Li2NbSbO6 in R3, rhombohedral was studied in PBE, where its cell volume V (hexagonal axes, 30 atoms) equals 350.0 Å³ and its volume per atom equals 11.67 Å³.
Within LDA, Pb3TeO6 in P21/m, monoclinic is found to have a cell volume V of 337.2 Å³, a number of formula units Z of 2 and a volume per atom of 16.86 Å³.
Within PBE, Fe11Ni in P-6m2 (remark: doubtful) is found to have a cell volume V (Z = 1) of 124.6 Å³ and a volume per atom of 10.38 Å³.
Within SCAN+rVV10, In4SSe in C2/m is found to have a cell volume V of 312.9 Å³, a number of formula units Z of 2 and a volume per atom of 26.07 Å³.
Fe4Co3Al in P4/mbm, tetragonal was studied in r2SCAN, where its cell volume V equals 367.4 Å³ and its number of formula units Z equals 4.
Sr2LaFe3O9 in P-3m1, trigonal was studied in r2SCAN, where its cell volume V (15 atoms) equals 171.5 Å³.
V2CrFe in P4/mmm, tetragonal was studied in PBE, where its cell volume V equals 48.37 Å³, its number of formula units Z equals 1 and its volume per atom equals 12.09 Å³.
Rb2SrPu3O12 in P-1, triclinic was studied in r2SCAN, where its cell volume V equals 302.9 Å³ and its number of atoms in the cell equals 18.
Within HSEsol, Ruddlesden-Popper distrontium titanate is found to have a cell volume V of 184.2 Å³, a number of atoms in the cell of 14 and a volume per atom of 13.16 Å³.
Ti2N2O in Cmc21, orthorhombic was studied in PBEsol, where its cell volume V equals 325.4 Å³ and its number of atoms in the cell equals 20.
BiV2O6 in C2/m was studied in r2SCAN, where its cell volume V equals 430.6 Å³ and its number of formula units Z equals 4.
CsAlSeS in P21/c, monoclinic was studied in r2SCAN, where its cell volume V (16 atoms) equals 530.1 Å³.
Within HSE06, MgZnSe2 in Pm, monoclinic is found to have a cell volume V of 395.0 Å³, a number of formula units Z of 4 and a volume per atom of 24.69 Å³.
KYbSe2 (potassium ytterbium selenide) in P63/mmc, hexagonal was studied in HSE06, where its cell volume V (Z = 2) equals 224.8 Å³.
NbHfSe2Te2 in P2/m, monoclinic was studied in rev-vdW-DF2, where its cell volume V (6 atoms) equals 153.5 Å³.
VSbO4 in C2/c was studied in r²SCAN+D4, where its cell volume V equals 310.3 Å³, its number of formula units Z equals 4 and its volume per atom equals 12.93 Å³.